[r²SCAN] Pt2AgIn4 [R-3m]: Re εr at 633 nm wavelength = -10, imaginary permittivity ε″ at 633 nm = 11
[r²SCAN] La₂Cu₃Zn [#69]: Re εr at 633 nm wavelength = -13, imaginary permittivity ε″ at 633 nm = 7.5